Computed values

r2SCAN gives IrCuAl2 (space group Fm-3m, No. 225) a unit cell volume of 213.0 Å³, a number of formula units Z of 4 and a volume per atom of 13.31 Å³.
LDA gives HfGeTiO6 (space group P3m1, No. 156) a unit cell volume (9 atoms) of 84.56 Å³.
PBEsol predicts that SiGe (space group P63mc) has a unit cell volume (8 atoms) of 171.3 Å³.
PBEsol gives IrRuNi6Ge2Si6 (space group R3) a unit cell volume (hexagonal axes, 48 atoms) of 573.3 Å³ and a volume per atom of 11.94 Å³.
HSE06 predicts that Ba2Ti3O8 (space group C2/m, No. 12) has a unit cell volume (26 atoms) of 372.5 Å³.
r2SCAN gives NbSi3C4 (space group P3m1, No. 156) a unit cell volume of 180.6 Å³ and a number of formula units Z of 2.
r2SCAN gives La2Ir4GaAs3 (space group P-4m2) a unit cell volume (10 atoms) of 185.8 Å³.
LDA gives ordered Ge0.25Si0.75 (space group C2/m, No. 12) a unit cell volume (16 atoms) of 325.2 Å³ and a volume per atom of 20.33 Å³.
PET-MAD-S 1.6 (machine-learned potential) predicts that ZrTaCSi (space group R3m, No. 160) has a unit cell volume (hexagonal axes, Z = 3) of 179.4 Å³ and a volume per atom of 14.95 Å³.
GFN1-xTB (tight binding) gives In3AlN4 (space group Pm, No. 6) a unit cell volume of 128.4 Å³ and a number of formula units Z of 1.
HISS gives BaZnCd3 (space group I4mm) a unit cell volume (10 atoms) of 273.1 Å³ and a volume per atom of 27.31 Å³.
r2SCAN+rVV10 predicts that InSnSiSb (space group R3m, No. 160) has a unit cell volume (hexagonal axes, 12 atoms) of 368.6 Å³.